Simulation summary

We ran r2SCAN+rVV10 on tetragonal SnIn2HgAs4 (I-42m) and found that its magnetic moment per formula unit is 0.00 μB.

When orthorhombic Sn2PtCdO6 (Cmmm) is calculated with HSE06, the total spin moment is 0.00 μB per formula unit.

We ran r2SCAN on orthorhombic Mn2Nb4Si5 (Ibam) and found that its net magnetisation is 0.00 μB per formula unit.

We ran PBE on hexagonal Ga2Ce (P6/mmm) and found that its total magnetic moment is 0.00 μB per formula unit.

When triclinic Mn3Li2F8 (P-1) is calculated with r2SCAN+U, the net magnetic moment is 5.00 μB/formula unit.

We ran r2SCAN+rVV10 on orthorhombic ZnMg3S4 (Pmn21) and found that its magnetic moment is 0.00 μB/formula unit.

When tetragonal Fe2Mn2Ni2Zn2Sm4Ba4O21 (P-4m2) is calculated with r2SCAN (remark: 4f moments left out), the total spin moment is 0.00 μB/formula unit.

When fct PtCo is calculated with r2SCAN, the magnetic moment per formula unit is 2.44 μB.

When tetragonal Ga2MgLu2 (P4/mbm) is calculated with r2SCAN, the magnetic moment is 0.00 μB/formula unit.

When tetragonal Sn2Co3Mn3 (P-4m2) is calculated with RPBE (remark: another spin order may be lower), the total magnetic moment is 12.02 μB/formula unit.

When ZrCuSiP (P4/nmm) is calculated with r2SCAN, the magnetic moment per formula unit is 0.00 μB.

When tetragonal Bi4InPd15 (P4/mmm) is calculated with r2SCAN, the magnetic moment per formula unit is 0.00 μB.